Formula & Symmetry & Method & Mean spin polarisation of the phonon-limited current [%] & Phonon-limited current spin polarization P, maximized over direction [%] & Absolute value of the average spin polarisation of the phonon-limited current [%] & Electron-phonon resistivity at 300 K along the direction of highest conductivity [uOhm cm] \\
\hline
Fe4CoSiB2 & I4/mcm & DFT (PBEsol) & 20 & 46 & 20 & 68.20 \\